DFT results

[r²SCAN] tetragonal GaCoTh (P4/nmm): cell volume V = 122.2 Å³, number of atoms in the cell = 6
[r²SCAN] Pd5Cd (Cmmm): unit cell volume (12 atoms) = 186.2 Å³, volume per atom = 15.52 Å³
[MACE-MPA-0 (machine-learned potential)] CaHfGeO5 (C2/c): unit cell volume (32 atoms) = 438.2 Å³
[r²SCAN] CoPt5Ni6 (Immm): cell volume V (24 atoms) = 306.3 Å³, volume per atom = 12.76 Å³
[r²SCAN] hexagonal AlYGe (P6_3/mmc): cell volume = 124.6 Å³, number of formula units Z = 2, volume per atom = 20.77 Å³
[PBEsol] tetragonal CuRuHfSi2 (I-4m2): volume of the conventional unit cell (10 atoms) = 143.5 Å³
[r²SCAN] Li3Co3Ga4 (P-3): unit cell volume (20 atoms) = 305.2 Å³
[PBE] HfSiC2 (R3m): conventional cell volume (hexagonal axes, 12 atoms) = 159.3 Å³
[PBEsol] hexagonal Tl2Ba (P6/mmm) (remark: doubtful: it relaxed to a cell whose proportions differ from the given one's by over 8%): cell volume V = 98.61 Å³, number of atoms in the cell = 3, volume per atom = 32.87 Å³
[HSE06] orthorhombic Pb2NiBa (Cmcm): volume of the unit cell (Z = 4) = 450.3 Å³
[r²SCAN+D3(BJ)-ATM+SOC] orthorhombic Zn2MgSeTe2 (Imm2): unit cell volume = 331.5 Å³, number of atoms in the cell = 12, volume per atom = 27.62 Å³
[vdW-DF-cx] rhombohedral NbW (R-3m): unit cell volume (hexagonal axes) = 102.7 Å³, number of atoms in the cell = 6, volume per atom = 17.12 Å³
[PBEsol] trigonal AlBaAs2O8 (P-3m1): unit cell volume (12 atoms) = 176.9 Å³
[r²SCAN+rVV10] NbMo2O8 (P21/m): unit cell volume = 572.4 Å³, number of atoms in the cell = 44
[HSEsol] RbAuSe2 (C2/c): volume of the conventional unit cell (16 atoms) = 508.3 Å³
[PBE+D3(BJ)] trigonal MoW3S7Se (P3m1): conventional cell volume = 212.1 Å³, number of formula units Z = 1
[MACE-MPA-0 (machine-learned potential)] RuCo3 (Pm-3m): conventional cell volume = 46.93 Å³, number of formula units Z = 1, volume per atom = 11.73 Å³
[PBEsol] orthorhombic PTaO4 (Cmmm): cell volume V = 113.3 Å³, number of atoms in the cell = 12
[PBEsol+SOC] TiAgZn2 (Fm-3m): cell volume V = 237.5 Å³, number of formula units Z = 4
[r²SCAN] cubic In4P3Bi (P-43m): unit cell volume (8 atoms) = 228.9 Å³, volume per atom = 28.61 Å³
[r²SCAN+rVV10] NaMgSbSe3 (P21/m): volume of the unit cell = 283.2 Å³, number of formula units Z = 2
[PBE] ErNiGa4 (Cmcm): unit cell volume = 409.4 Å³, number of atoms in the cell = 24
[PBEsol] chalcopyrite zinc germanium diarsenide: conventional cell volume (Z = 4) = 358.9 Å³
[AM05] HfZr3Se8 (P-43m): conventional cell volume = 278.9 Å³, number of formula units Z = 1